Simulation summary

Y2Ru3Pt (R-3m); r²SCAN; states at the Fermi level per eV per atom of its element (Y 4d) 0.19; states at the Fermi level per eV per atom of its element (Ru 4d) 0.79; states at the Fermi level per eV per atom of its element (Pt 5d) 0.11
Mn4CuGaC2 (P-6m2); r²SCAN; states at the Fermi level per eV per atom of its element (Mn 3d) 0.33; states at the Fermi level per eV per atom of its element (Cu 3d) 0.10; states at the Fermi level per eV per atom of its element (Ga 4s) 0.008; states at the Fermi level per eV per atom of its element (Ga 4p) 0.10; states at the Fermi level per eV per atom of its element (C 2p) 0.039